Calculated properties

PdRhSr₆ (Amm2, no. 38) by r2SCAN+rVV10 → ω_p 2.37 eV, Fermi velocity v_F (rms) 3.74 ×10⁵ m/s, ρ_0 × λ 34.2 ×10⁻¹⁶ Ω m², min. plasma freq. 1.99 eV, largest principal value of ω_p 2.59 eV, ρ × λ (best axis) 28.8 ×10⁻¹⁶ Ω m²
Co₅Mo (P-62m, no. 189) by r2SCAN → ω_p 3.90 eV, Fermi velocity v_F (rms) 2.67 ×10⁵ m/s, ρ_0 × λ 9.39 ×10⁻¹⁶ Ω m², min. plasma freq. 3.69 eV, largest principal value of ω_p 4.28 eV, ρ × λ (best axis) 7.27 ×10⁻¹⁶ Ω m²
Ga₅Zn₄Ag (C2/m, no. 12) by r2SCAN → ω_p 7.88 eV, Fermi velocity v_F (rms) 11.4 ×10⁵ m/s, ρ_0 × λ 9.59 ×10⁻¹⁶ Ω m², min. plasma freq. 6.76 eV, largest principal value of ω_p 8.69 eV, ρ × λ (best axis) 8.23 ×10⁻¹⁶ Ω m²
CrMoW₄ (P4/mmm, no. 123) by r2SCAN → ω_p 6.55 eV, Fermi velocity v_F (rms) 7.22 ×10⁵ m/s, ρ_0 × λ 8.71 ×10⁻¹⁶ Ω m², min. plasma freq. 6.53 eV, largest principal value of ω_p 6.56 eV, ρ × λ (best axis) 8.41 ×10⁻¹⁶ Ω m²